Calculated properties

When Al3InC3 in P-6m2 is calculated with PET-MAD-S 1.6 (machine-learned potential), the cell volume V (7 atoms) is 95.87 Å³ and the volume per atom is 13.70 Å³.